compound, symmetry, theory, remark, result
monoclinic Nd4Mg3Co2, "P2/m, #10", DFT-r2SCAN, -, total moment (4f moments not included) 0.00 μB per formula unit
orthorhombic DyCr6Ge6, "Amm2, #38", DFT-r2SCAN, -, total moment (4f moments not included) 0.00 μB per formula unit
orthorhombic TmNiO3, "Pnma, #62", r2SCAN+U, 4f levels left out, total moment (4f moments not included) 1 μB per formula unit; magnetization excluding 4f moments 0.23 T; degree of spin polarisation at the Fermi energy in per cent (4f moments omitted) 100
orthorhombic NdDyCr2O8, "F222, #22", r2SCAN+U, -, total moment (4f moments not included) 2 μB per formula unit; magnetization excluding 4f moments 0.14 T
Pr3Ni13B2, P6/mmm, DFT-r2SCAN, -, total moment (4f moments not included) 0.00 μB per formula unit
monoclinic HoIrF7, "P21, #4", DFT-r2SCAN, -, total moment (4f moments not included) 1 μB per formula unit; magnetization excluding 4f moments 0.092 T